First-principles data

Hg4Ti2Hf2MgB4 (P-3m1, no. 164) by DFT-PBEsol => cell volume V (Z = 1) 194.5 Å³